DFT results

| Formula | Symmetry | System | Method | Remark | Result | lab value |
|---|---|---|---|---|---|---|
| Y2PtN2 | I4/mmm | - | r2SCAN+D4 | - | net moment 0.00 μB per atom | - |
| FrFeSn₂O₆ | P2/c, no. 13 | - | r2SCAN+U | - | volume 18.8 Å³ per atom | - |
| NaCuTe | Pnma, no. 62 | - | r2SCAN+rVV10 | - | density 5.54 g/cm³; cohesive energy 3.15 eV/atom | - |
| BiThN | P4/nmm | wavelength: 1064, thickness: 10 | r2SCAN meta-GGA | - | chroma C* 12; share of sunlight that a flat surface absorbs 40 %; transmittance of daylight through a film 10 nm thick 69 %; width of the hyperbolic range of photon energy 1.66 eV; contrast of the reflectance between polarisations at 1064 nm 70 points | - |
| BaPbV₂O₆ | Fm-3m, no. 225 | - | DFT (PBE) | - | density 7.45 g/cm³; energy above competing phases 153 meV/atom; cohesive energy 5.69 eV/atom; states at Fermi level 0.34 per eV per atom | - |
| AgFeO2 | Pna21 | - | r2SCAN+U | - | net moment 0.00 μB per atom | - |
| CsTl₄I₅ | P4/mmm, no. 123 | - | r2SCAN meta-GGA | - | electronic permittivity by r2SCAN 5.55 | - |
| ordered Sr₀.₅Ca₀.₅Ga₄ | Cmmm, no. 65 | - | DFT (PBEsol) | - | volume 20.1 Å³ per atom | - |
| ScGaAlN₃ | P3m1, no. 156 | - | DFT (PBEsol) | - | hole mass (harmonic mean over directions) 0.690 m_e; shear modulus (Hill average) 145.2 GPa; Young's modulus (Hill average) 360.3 GPa; elastic constant C11 472.9 GPa; elastic constant C12 130.4 GPa | - |
| Cu2ZnHfTe4 | P-42m | - | PBE, of the electrons alone | - | refractive index 2.891; birefringence 0.042 | - |
| Cs₂SnH₂Cl₄ | C2/m, no. 12 | - | r2SCAN+rVV10 | - | volume 28.6 Å³ per atom | - |
| NaCuOF | Pmmm | - | r2SCAN meta-GGA | - | energy of formation -1.53 eV per atom | - |
| Nb2CSn MAX phase | P63/mmc | - | DFT (PBEsol) | - | energy of formation -0.54 eV per atom | - |
| zinc-blende ZnSe | F-43m, no. 216 | at 1 GPa | GW (G₀W₀@PBEsol) | - | calculated smallest direct gap 2.406 eV | ZnSe (F-43m): band gap 2.7 eV (p-type) |
| Li2Mn3O5 | C2/m | - | r2SCAN meta-GGA | - | density 4.63 g/cm³; cohesive energy 4.82 eV/atom; states at Fermi level 0.13 per eV per atom | - |
| NbFeSb half-Heusler | - | - | DFT (PBEsol) | without LO-TO splitting | top optical phonon 271 cm⁻¹ | - |
| ScNiSi₃ | Cmmm, no. 65 | - | DFT (PBE) | - | volume 15.3 Å³ per atom | - |
| Na₂MnF₅ | P4/m, no. 83 | - | r2SCAN+U | - | largest atomic moment 3.29 μB; magnetisation 0.00 T; lead of parallel spins over the best other order -56 meV per magnetic atom | - |
| PbCdO2F2 | Fdd2 | - | r2SCAN meta-GGA | - | density 7.88 g/cm³; energy above competing phases 62 meV/atom; cohesive energy 3.56 eV/atom | - |
| LiCrTcO₄ | P2₁, no. 4 | - | r2SCAN+U | - | volume 10.2 Å³ per atom | - |
| InSb₂Se₄Br | C2/m, no. 12 | - | a calculation of effective masses (r2SCAN on HSE06+D3's structure, without spin-orbit coupling) | - | mean hole mass 0.61 mₑ; density-of-states mass of the electrons 0.51 mₑ; electron mass in the lightest direction 0.17 mₑ; electron mass in the heaviest direction 0.70 mₑ; electrons' distance to the next band at their edge 0.43 eV; density-of-states mass of the holes 1.04 mₑ | - |
| zinc-blende ZnS | - | -1.5% uniaxial strain along [111] | MACE-MPA-0 (machine-learned potential) | - | energy relative to the unstrained cell 1.649 meV/atom; uniaxial stress, positive in tension -1.738 GPa | - |
| Li₂GaVO₄ | I-4m2, no. 119 | - | r2SCAN+U | the magnetic order is undecided | net moment 0.00 μB per atom | - |
| Fe₁₃Mo₃O₂₄ | P-3m1, no. 164 | - | r2SCAN+U | the magnetic order is undecided | largest atomic moment 3.91 μB | - |
| LuAuBi | P6₃/mmc, no. 194 | - | r2SCAN meta-GGA | - | density 12.61 g/cm³; energy above competing phases 122 meV/atom; cohesive energy 3.99 eV/atom; states at Fermi level 0.08 per eV per atom | - |
| diamond-cubic Ge | - | (110) facet, 8.0 Å film, hydrogen-capped | DFT (PBE) | - | surface ionization energy 4.44 eV | - |
| RbICl₂ | R-3m, no. 166 | - | TPSS | - | calculated smallest direct gap 2.562 eV | - |
| Ta₃HfC₄ | P4/mmm, no. 123 | - | DFT (PBEsol) | - | density 14.24 g/cm³; mean distance to the nearest neighbour 2.225 Å; lattice constant a 3.165 Å; lattice constant c 8.956 Å; mean distance from the Hf site to its 6 nearest neighbours 2.248 Å | - |
| Tl₂NiF₄ | I4/mmm, no. 139 | - | r2SCAN+U | - | largest atomic moment 1.73 μB; magnetisation 0.00 T; lead of parallel spins over the best other order -46.7 meV per magnetic atom | - |
| rock-salt NaF | Fm-3m, no. 225 | -1% uniaxial strain along [110] | DFT (PBEsol) | - | lowest optical phonon at the zone centre (negative if imaginary) 244.0 cm⁻¹ | - |
| TaW₂ | I4/mmm, no. 139 | - | DFT-LDA | - | density of states within about 0.2 eV of the Fermi level 0.360 states/eV per atom; mean Fermi velocity 8.815 10⁵ m/s; Drude plasma energy (mean over directions) 7.202 eV; Drude plasma energy (in the basal plane) 7.390 eV; Drude plasma energy (along c) 6.811 eV; resistivity times mean free path, ρλ (mean over directions) 9.266 10⁻¹⁶ Ω m² | - |
| Li2Mn4CdAs4 | Pmm2 | - | r2SCAN meta-GGA | - | density 4.73 g/cm³; energy above competing phases -13 meV/atom; cohesive energy 3.14 eV/atom | - |